DFT results

r²SCAN+rVV10 gives C6H8GdNO9S [P-1, triclinic] a unit cell volume (Z = 2) of 552.8 Å³.

hybrid DFT (HSE06) gives BaPtGa3 [I4mm, tetragonal] a unit cell volume of 220.3 Å³ and a number of atoms in the cell of 10.